tetragonal SrCaGe2N4 in I-4 | GW (G0W0@r²SCAN) | calculated lowest direct bandgap 4.17 eV | quasiparticle renormalization factor Z at the VBM 0.78 | quasiparticle weight at the conduction band minimum 0.81 | calculated fundamental gap including spin–orbit effects 4.17 eV | calculated direct gap Eg,dir with spin-orbit coupling included 4.17 eV
cubic KSrBiHfO6 in F-43m | r2SCAN | energy offset between the first and second valence bands 0.00 eV